DFT results

| Crystal | Space group | Theory | Result |
|---|---|---|---|
| hexagonal LaAuIn | P-62m | r2SCAN meta-GGA | Δa/a_0 in percent at a ΔV/V_0 of 1% 0.40; percent expansion of the c axis for 1% volume expansion 0.20 |
| hexagonal CeCuSi | P6₃/mmc | r2SCAN meta-GGA | Δa/a_0 in percent at a ΔV/V_0 of 1% 0.29; percent expansion of the c axis for 1% volume expansion 0.42 |
| Zn2MnTa2O8 | C2/c | r2SCAN+U | Δa/a_0 in percent at a ΔV/V_0 of 1% 0.49; Δb/b (%) per 1% ΔV/V 0.18; percent expansion of the c axis for 1% volume expansion 0.33 |
| tetragonal AgIn₂AsSe₂ | I-4m2 | r2SCAN+rVV10 | Δa/a_0 in percent at a ΔV/V_0 of 1% 0.33; percent expansion of the c axis for 1% volume expansion 0.33 |